When ordered AgGaTe0.5Se1.5 (C2, #5) is calculated with r2SCAN+rVV10, the maximum phonon wavenumber is 261 cm⁻¹, the maximum ωLO(Γ) is 261 cm⁻¹, the first moment of the normalized phonon density of states is 133 cm⁻¹, the Debye temperature θD from the average phonon frequency is 256 K, the largest phonon band gap is 29 cm⁻¹ and the ZPVE is 24.8 meV/atom.